- tetragonal NiCo3Al2 (P4/mmm): GGA-PBEsol (remark: another spin order may be lower) total spin moment 2.26 μB/formula unit
- GdPdSi3 (P2/m): r2SCAN+rVV10 total spin moment 0.00 μB per formula unit